Computed values

Calculations on the (111) surface of L12 Cu3Al (Pm-3m) with the study of adsorption in HSE06 (starting from r2SCAN's structures) yield an adsorption energy of S by HSE06 of -1.15 eV.